Within r2SCAN with HSE06 band edges, an O vacancy in Ti₃Bi₆TeO₁₈ (space group P1) (Wyckoff 1a (0.39, 0.04, 0.91), at the chemical potential limit that most favors the defect) (remark: further charges may be stable) is found to have a formation energy with the Fermi level at midgap of 1.09 eV.
A Ba-for-Fr substitution in Fr₃LuP₂O₈ (space group P3̄m1) (2d site at (1/3, 2/3, 0.23), at the chemical potential limit minimizing the defect formation energy) was studied in r2SCAN with HSE06 band edges (remark: further charges may be stable), where its formation energy with the Fermi level at midgap equals -0.08 eV.
The Li interstitial in PdSe (palladium selenide) (space group P4₂/mbc) (optimal growth conditions for forming the defect) was studied in r2SCAN with HSE06 band edges, where its formation energy with the Fermi level at midgap equals 0.20 eV.
Within r2SCAN+rVV10 with HSE06 band edges, a Sn-for-Sb substitution in AgCaSbTe₃ (space group P2₁/m) (optimal growth conditions for forming the defect) is found to have a formation energy with the Fermi level at midgap of -0.05 eV.
An Al-for-Hf substitution in Cu₂HfTe₃ (copper hafnium telluride) (space group C2/m) (optimal growth conditions for forming the defect) was studied in r2SCAN with HSE06 band edges, where its formation energy with the Fermi level at midgap equals 0.52 eV.
Within r2SCAN with HSE06 band edges, the H interstitial in Ti₄Ba₂O₉F₂ (space group C2/m) (optimal growth conditions for forming the defect) (remark: further charges may be stable) is found to have a formation energy with the Fermi level at midgap of -0.09 eV.
Within r2SCAN+rVV10 with HSE06 band edges, a N vacancy in C₂₀H₁₄N₂O₈ (space group P1̄) (assuming phase equilibrium with the bulk decomposition products) (remark: further charges may be stable) is found to have a formation energy with the Fermi level at midgap of 1.92 eV.
A Cl-for-S substitution in TbSF (space group P4/nmm) (optimal growth conditions for forming the defect) was studied in r2SCAN with HSE06 band edges (remark: further charges may be stable; Its formation energy is below zero at every Fermi level, so either the crystal takes up this defect in bulk, or a competing phase that would limit it isn't listed), where its formation energy with the Fermi level at midgap equals -1.21 eV.
Within r2SCAN with HSE06 band edges, S on P's site in zinc-blende GaP (space group F-43m) (in the growth that favours it most) is found to have a formation energy with the Fermi level at midgap of 0.55 eV.
The Ar interstitial in HfO₂ (hafnium oxide) (space group Pca2₁) (optimal growth conditions for forming the defect) was studied in r2SCAN with HSE06 band edges, where its formation energy with the Fermi level at midgap equals 7.22 eV.
F on Te's site in Mg2HgTe3 (space group Cc) (site 4a at 0.37 0.09 0.12, in the growth that favours it most) was studied in r2SCAN+rVV10 with HSE06 band edges, where its formation energy with the Fermi level at midgap equals 1.44 eV.
Within r2SCAN with HSE06 band edges, interstitial Cu in rutile ZnF2 (space group P42/mnm) (in the growth that favours it most) is found to have a formation energy with the Fermi level at midgap of 1.63 eV.
Within r2SCAN+rVV10 with HSE06 band edges, Te on Sb's site in ZnAlSbTe (space group R3m) (in the growth that favours it most) is found to have a formation energy with the Fermi level at midgap of 0.53 eV.
Within r2SCAN with HSE06 band edges, an Al-for-Si substitution in ordered CdSn₀.₅Si₀.₅P₂ (space group I4̄) (optimal growth conditions for forming the defect) is found to have a formation energy with the Fermi level at midgap of 0.20 eV.
Within r2SCAN with HSE06 band edges, a Cl-for-O substitution in Sr₂CaO₃ (strontium calcium oxide) (space group P3̄m1) (2d site at (1/3, 2/3, 0.85), at the chemical potential limit minimizing the defect formation energy) is found to have a formation energy with the Fermi level at midgap of 0.00 eV.
Within r2SCAN+rVV10 with HSE06 band edges, a F-for-O substitution in smirnite (Bi₂O₅Te) (Wyckoff 4c, x = 0.21, y = 0.25, z = 0.35, in the chemical potential limit that most favors the defect) is found to have a formation energy with the Fermi level at midgap of -0.37 eV.
Within r2SCAN+rVV10 with HSE06 band edges, a Mg-for-Bi substitution in Bi₂Se₃ (bismuth selenide) (space group C2/m) (4i site at (0.23, 0, 0.7), under the growth conditions most favorable for the defect) is found to have a formation energy with the Fermi level at midgap of 0.41 eV.
Within r2SCAN with HSE06 band edges, a Li-for-Be substitution in MgBeO₂ (magnesium beryllium oxide) (space group Pna2₁) (optimal growth conditions for forming the defect) (remark: further charges may be stable) is found to have a formation energy with the Fermi level at midgap of 0.04 eV.
Cl on O's site in YScO3 (space group Ibca) (site 16f at 0.12 0.11 0.16, in the growth that favours it most) was studied in r2SCAN with HSE06 band edges, where its formation energy with the Fermi level at midgap equals 0.01 eV.